Calculated properties

Cl₆InNiRb [P312] / r2SCAN+U+rVV10 / N$_v$ at 300 K: 5.3e+20 per cm³ / energy separation to the next valence band of the same spin: 0.00 eV / energy separation between the spin-up and spin-down valence-band maxima: 0.30 eV
MnSrRb$_2$F$_6$ [Fm$\bar{3}$m, cubic] / r2SCAN+U / N$_v$ at 300 K: 1.3e+21 per cm³ / energy separation to the next valence band of the same spin: 0.00 eV
C24H24CuN6O8S2 [P-1] / r2SCAN+rVV10 / N$_v$ at 300 K: 3.3e+19 per cm³ / energy separation to the next valence band of the same spin: 0.30 eV / energy separation between the spin-up and spin-down valence-band maxima: 0.14 eV
Er2Co(SO4)2(TeO3)2 [P-1] / r2SCAN+U / N$_v$ at 300 K: 6e+20 per cm³ / energy separation to the next valence band of the same spin: 0.08 eV / energy separation between the spin-up and spin-down valence-band maxima: 0.03 eV